First-principles data

Compound, Symmetry, Theory, Magnetic moment [μB per atom]
NiMn₂O₆, "P3̄1m, trigonal", r2SCAN, 0.2